wurtzite AlN, nearest-neighbor B<sub>Al</sub>–V<sub>N</sub> pair
functional: HSE06
remark: B_Al–v_N(-3) can rearrange into a lower defect; B_Al–v_N can rearrange into a lower defect
binding energy (positive if they attract) (Fermi level at the conduction band's bottom): 0.69 eV

Ag<sub>3</sub>AuIn<sub>3</sub>Ni<sub>2</sub>Pd<sub>6</sub> [Cm, #8]
functional: MACE-MPA-0 (machine-learned potential)
formation energy: 0.03 eV per atom

TiPdZn6 [P4/mmm]
functional: r²SCAN
resistivity times mean free path along worst axis: 29.5 ×10⁻¹⁶ Ω m²

NaLaSe<sub>2</sub> (sodium lanthanum selenide) [R-3m, #166], 300 K
functional: r2SCAN+rVV10
frequency below which heat is carried in 100 nm grains (50%): 67 cm-1
frequency below which heat is carried in 100 nm grains (90%): 132 cm-1

Ag<sub>2</sub>Ga<sub>2</sub>SSe<sub>3</sub> [C2, #5], (2 0 -1) face, terminated by Ag over S, from the bulk band edges
functional: r²SCAN
surface ionization energy: 5.60 eV

RaSrSi (radium strontium silicide) [Pnma, #62]
functional: r²SCAN
field gradient Vzz (Ra): 16.1 ×10²¹ V/m²
field gradient's asymmetry (Ra): 0.44
field gradient Vzz (Sr): 1.37 ×10²¹ V/m²
field gradient's asymmetry (Sr): 0.12
quadrupole coupling size (Sr): 10.1 MHz
highest NQR line (Sr): 1.68 MHz

Fe<sub>3</sub>Ir<sub>2</sub> intermetallic [C2/m, #12]
functional: r²SCAN
elastic constant (C44): 152 GPa
elastic constant (C55): 88.8 GPa
elastic constant (C66): 156 GPa
elastic constant (C15): 56.2 GPa
elastic constant (C25): -18.4 GPa
elastic constant (C35): -27.7 GPa

Y<sub>2</sub>HfSi (yttrium hafnium silicide) [Pbcm, #57]
functional: r²SCAN
density: 6.32 g/cm³
energy above competing phases: 67 meV/atom
cohesive energy: 5.31 eV/atom
states at Fermi level: 0.72 per eV per atom